{"compound": "cubic ordered Mg0.25Zn0.75Se", "space_group": "P-43m, cubic", "system": "Ag-on-Mg substitution (Ag_{Mg})", "method": "the study of a defect (r2SCAN, against HSE06's band edges, with one trapped carrier's self-interaction removed)", "defect's formation energy in mid-gap, under the growth that favours it [eV]": 0.32}